Crystal, Symmetry, Case, Method, Remark, Result
trigonal K2GeF6, -, F-site vacancy (VF), r2SCAN with HSE06 band edges, -, emission width at 300 K (hole capture at charge 0) 0.97 eV
C7H9NO4S, P-1, -, r2SCAN+rVV10, -, elastic constant (C45) 1.1 GPa; elastic constant (C46) 0.2 GPa; elastic constant (C56) -0.5 GPa
Zr0.69Al0.19Hf0.06Y0.06O1.875 glass, -, -, r2SCAN+rVV10, a learned potential made the glass, density 5.311 g/cm³; Young's modulus 131.899 GPa; mean coordination of the cations 6.135; mean bond length 2.094 Å; formation energy -3.600 eV/atom
Ag2CuAsS4, I-4, -, PBEsol, -, bulk modulus 72 GPa
InGaZnO4, P2/m, "complex of Si incorporated on the Ga sublattice and a Zn-site vacancy (SiGa–VZn), modeled as an ordered alloy", r²SCAN, the host may rearrange around Si_Ga–v_Zn(+2); a lower state of Si_Ga–v_Zn(+2) may be missing, metastable transition level above valence band (+2/+1) -0.11 eV
Y3GaS6, Cmc21, "Zr incorporated on the Y sublattice (ZrY), 4a site at (0, 0.1, 0)", r2SCAN with HSE06 band edges, -, emission width at 300 K (hole capture at charge 0) 0.31 eV
Rh on Si(111), -, -, r²SCAN, -, interface energy -5.01 J/m²
Ti2VO4, C2/m, -, r2SCAN+U, -, magnetisation 0.00 T; lead of parallel spins over the best other order -129 meV per magnetic atom
Zn3Mn2Ta6O20, P1, -, r2SCAN+U shifted to the HSE06 gap, -, refractive index at long wavelengths 2.12; electronic permittivity 4.48; refractive index at 589 nm 2.18; birefringence at long wavelengths 0.095; birefringence at 589 nm 0.101; Abbe number 25
Cu2BiMnSe4, I-42m, -, MACE-MPA-0 (machine-learned potential), -, volume 25.5 Å³ per atom
CrFe2Ni6, Fmmm, -, r²SCAN, -, elastic constant (C44) 137 GPa; elastic constant (C55) 140 GPa; elastic constant (C66) 125 GPa
Ba4HfS6, R-3c, at 300 K, r2SCAN+rVV10, -, cubic forces at classical thermal displacements percent of harmonic 17; four phonon percent of heat carrying phonons scattering 4; tunnelling percent of conductivity 11